DFT results

- Au2 Ni3 Zn3 [P-4m2], uniaxial [001] strain of +0.75%: CHGNet 0.3.0 (machine-learned potential) E_strained − E_unstrained 0.101 meV per atom, uniaxial stress σ (positive in tension) 0.329 GPa
- rhombohedral graphite (C) [R-3m], -0.5% uniaxial strain along [11-20]: r2SCAN+rVV10 E_strained − E_unstrained 0.773 meV per atom, uniaxial stress σ (positive in tension) -5.419 GPa
- Al1 As1 B2 P2 [I-4m2], ε_biax = +2% in the (001) plane: r2SCAN-L E_strained − E_unstrained 8.524 meV per atom, half-trace of the in-plane stress tensor (compression negative) 4.505 GPa
- Ba4 Ca1 Te5 [I4/mmm], biaxially strained by +2.4% in the (110) plane, cell otherwise fixed: rev-vdW-DF2 E_strained − E_unstrained 12.51 meV per atom, half-trace of the in-plane stress tensor (compression negative) 1.882 GPa
- Ge1 O6 Se2 [P21/c], ε_biax = -0.5% in the (100) plane: MACE-MPA-0+D3(BJ) (machine-learned potential) (remark: doubtful: it relaxed to a cell whose proportions differ from the given one's by over 8%) E_strained − E_unstrained 0.172 meV per atom, half-trace of the in-plane stress tensor (compression negative) -0.393 GPa
- Ag1 La1 Se3 Sr1 [C2/m], ε_biax = -1.5% in the (010) plane: GGA-PBEsol E_strained − E_unstrained 3.092 meV per atom, half-trace of the in-plane stress tensor (compression negative) -1.215 GPa
- paraelectric barium aluminate, uniaxial [1-100] strain of -1.5%: rigid-ion Morse (force field) E_strained − E_unstrained 0.743 meV per atom, uniaxial stress σ (positive in tension) -1.099 GPa
- Ga2AlAs3 [P3m1], +3.6% biaxial strain in the (0001) plane: GFN1-xTB (tight binding) E_strained − E_unstrained 21.84 meV per atom, half-trace of the in-plane stress tensor (compression negative) 3.930 GPa
- MoPt2Se5Te [Cm], -0.75% uniaxial strain along [010]: r2SCAN+rVV10 E_strained − E_unstrained 0.471 meV per atom, uniaxial stress σ (positive in tension) -0.838 GPa
- AgCuAl2Te4 [I-4], +1% biaxial strain in the (100) plane: optB88-vdW E_strained − E_unstrained 1.036 meV per atom, half-trace of the in-plane stress tensor (compression negative) 0.539 GPa
- Br2 Cl4 Cs2 Hf1 [C2/m], ε_biax = +2% in the (100) plane: PET-OMAD-S (machine-learned potential) E_strained − E_unstrained 1.454 meV per atom, half-trace of the in-plane stress tensor (compression negative) 0.314 GPa
- Hf1 S3 Se3 Zr2 [R3], uniaxial [11-20] strain of -0.5%: PET-MAD-S 1.6+D3(BJ) (machine-learned potential) E_strained − E_unstrained 0.173 meV per atom, uniaxial stress σ (positive in tension) -0.605 GPa
- ZrPtGe [F-43m], -4.5% biaxial strain in the (001) plane: GGA-PBEsol E_strained − E_unstrained 53.57 meV per atom, half-trace of the in-plane stress tensor (compression negative) -9.886 GPa
- LaScO2Se [Cmcm], +1.2% uniaxial strain along [100]: GGA-PBEsol E_strained − E_unstrained 1.041 meV per atom, uniaxial stress σ (positive in tension) 1.679 GPa
- Ca5Bi2O2 [P4/mmm], +3.6% biaxial strain in the (001) plane: PBEsol+D3 E_strained − E_unstrained 24.34 meV per atom, half-trace of the in-plane stress tensor (compression negative) 4.390 GPa
- NiWO4 [P2/c], -1% biaxial strain in the (010) plane: SevenNet-0 (machine-learned potential) E_strained − E_unstrained 1.439 meV per atom, half-trace of the in-plane stress tensor (compression negative) -2.092 GPa